According to r²SCAN, a neutral vacancy on the Ti sublattice (V_Ti) in sillenite-type Bi12TiO20 (in the titanium-rich limit) has an unrelaxed formation energy E_f of 15.59 eV and a change in net magnetic moment of 2 μB. According to r²SCAN, CaZnOS in Cmc21 (remark: signs depend on the cell's orientation) has an e15 of -0.24 C/m2, an e24 of -0.31 C/m2, an e31 of -0.17 C/m2, an e32 of -0.30 C/m2 and an e33 of 0.31 C/m2. At the HSE06 level, CuFeO3 in R-3 shows a calculated smallest direct gap of 1.82 eV. At the r²SCAN level, Ga3B3As4Bi2 in P3m1 shows an enthalpy of formation of 0.1 eV per atom. According to r²SCAN+rVV10, Co3RhTe8 in C2/m has a C11 of 54.9 GPa, a C12 of 31.9 GPa, a C13 of 31.7 GPa, a C22 of 129 GPa, a C23 of 54.1 GPa and a C33 of 129 GPa. At the r²SCAN+rVV10 level, ScPd3(100) deposited on cubic TaN(100) shows a work of separation per unit area of 2.78 J m⁻², a shortest distance across the interface of 2.39 Å and a contact potential difference (CPD) of 1.66 eV. According to r²SCAN, Y2MgCBi in P4/mmm has a mean imaginary dielectric constant ε₂ due to interband transitions at wavelengths of 800 to 2500 nm of 11. At the HSE06 level, Ni_i migration in zinc-blende aluminum arsenide in F-43m (q=0) shows a 3D migration energy barrier E_m of 0.48 eV. At the HSE06 level, a (011)-oriented CuAlSeS surface in I2_12_12_1 (Cu termination above S, from the bulk band edges) shows a surface ionization potential (IP) of 6.0 eV. According to r²SCAN with spin–orbit coupling, mobile electrons in aluminium vanadate (AlVO4) in C222_1 has a peak relaxation-time-normalized power factor at 300 K of 18 ×10¹⁰ W/(m K² s), a peak relaxation-time-normalized power factor at 600 K of 25 ×10¹⁰ W/(m K² s) and a peak relaxation-time-normalized power factor at 900 K of 24 ×10¹⁰ W/(m K² s). According to r²SCAN, Sr10N5BrCl4 in R-3m has an energy above the hull (EAH) of 0.0 meV atom⁻¹, a cohesive energy of 4.07 eV per atom and a D_calc of 4.16 g/cm3. According to vdW-DF-C09, a sheet of CaOCl in C2/m (2 layers) has a cleavage energy of 0.3 J m⁻².